Compound & Symmetry & System & Theory & Remark & Result \\
\hline
Au$_{13}$Cu$_3$ & Amm2 & neutral Au vacancy (site 6 of 7), simulation box of 32 atoms & r²SCAN+SOC & - & density of states within about 0.4 eV of the Fermi level 0.283 states/eV per atom \\
Ti$_2$RuNi$_2$Si$_5$ & P4/mmm & - & v2-sregTM & - & density of states within about 0.4 eV of the Fermi level 0.476 states/eV per atom \\
NbPt$_4$S$_4$Se$_6$ & P3m1 & - & DFT-LDA & - & density of states within about 0.4 eV of the Fermi level 0.256 states/eV per atom \\
Mg$_9$LaSc$_2$ & C2/m & neutral Sc vacancy, simulation box of 36 atoms & HSE06 hybrid DFT & - & density of states within about 0.4 eV of the Fermi level 0.639 states/eV per atom \\
MgLa$_5$Sc$_2$ & I4mm & neutral interstitial Mg, simulation box of 32 atoms & r2SCAN meta-GGA & - & density of states within about 0.4 eV of the Fermi level 1.196 states/eV per atom \\
ordered Ba$_2$Sb$_{0.5}$As$_{0.5}$ & Cmcm & - & DFT (PBEsol) & - & density of states within about 0.4 eV of the Fermi level 0.698 states/eV per atom; shear modulus (Hill average) 15.12 GPa; Young's modulus (Hill average) 38.08 GPa; highest zone-centre vibration of the computed cell 122.3 cm⁻¹; energy of mixing from Ba2As and Ba2Sb in the I4/mmm structure 13.32 meV/atom; Poisson's ratio (Hill average) 0.260 \\
Ba4Pd3 & I-43d & Li substituting for Pd, 1 in 12 & r²SCAN+rVV10 & - & density of states within about 0.4 eV of the Fermi level 0.563 states/eV per atom \\
HfW2TiO8 & Imm2 & on the lattice of HfZr2TiO8 & LAK & - & density of states within about 0.4 eV of the Fermi level 0.431 states/eV per atom; spin polarisation near the Fermi level 5.50 %; largest spin moment on one atom 0.701 μB \\
MnAuSe$_4$ & P2/m & Br substitutional on Se (next to 2 Au and 1 Mn), 12.5% Br doping & r2SCAN meta-GGA & - & density of states within about 0.4 eV of the Fermi level 0.402 states/eV per atom; spin polarisation near the Fermi level 7.52 %; net spin moment of the cell 4.888 μB; largest spin moment on one atom 3.164 μB \\
PdPt3S8 & P-3m1 & - & rVV10 & - & density of states within about 0.4 eV of the Fermi level 0.211 states/eV per atom; highest zone-centre vibration of the computed cell 324.9 cm⁻¹; energy of mixing from PdS2 and PtS2 in the P-3m1 structure 1.484 meV/atom \\
Co$_2$Ni$_2$SnSi & Pmc2$_1$ & 1/1 superlattice & MS1 & doubtful: the average over energy may be far from the value at the Fermi level itself, and can even change the other way & density of states within about 0.4 eV of the Fermi level 0.375 states/eV per atom \\
SrPdAu$_4$ & P-6m2 & Ba substitutional on Sr, 1/6 substitution & HSE06 hybrid DFT & - & density of states within about 0.4 eV of the Fermi level 0.214 states/eV per atom \\
Y$_2$CO & R-3m & - & BEEF-vdW & doubtful: the average over energy may be far from the value at the Fermi level itself, and can even change the other way & density of states within about 0.4 eV of the Fermi level 0.235 states/eV per atom \\
Cr$_2$NiAu & P4/mmm & [110] axis strained uniaxially by +1.2% & DFT (PBEsol) & - & density of states within about 0.4 eV of the Fermi level 1.069 states/eV per atom; largest spin moment on one atom 2.125 μB; energy relative to the unstrained cell 1.569 meV/atom; uniaxial stress, positive in tension 3.360 GPa \\
Zr$_5$Ti$_3$Co$_2$Ag$_6$ & I4mm & under 10 GPa pressure & DFT (PBEsol) & - & density of states within about 0.4 eV of the Fermi level 1.013 states/eV per atom; spin polarisation near the Fermi level 1.41 %; largest spin moment on one atom 0.294 μB \\
Ti$_2$WCo & Cmmm & - & BLYP & - & density of states within about 0.4 eV of the Fermi level 0.933 states/eV per atom; largest spin moment on one atom 0.042 μB \\